Computed values

| compound | symmetry | theory | result |
|---|---|---|---|
| ordered Sr₀.₅Ca₀.₅P | P-62m, no. 189 | r²SCAN+rVV10 | mean Sr on-site force constant 90 N/m; mean Ca on-site force constant 85 N/m; mean P on-site force constant 114 N/m |
| LN-type TiZnO₃ | - | DFT (r2SCAN) | mean Zn on-site force constant 137 N/m; mean Ti on-site force constant 353 N/m; mean O on-site force constant 201 N/m |
| ZnSnSbP | I212121 | r²SCAN+rVV10 | mean Zn on-site force constant 97 N/m; mean Sn on-site force constant 158 N/m; mean Sb on-site force constant 149 N/m; mean P on-site force constant 146 N/m |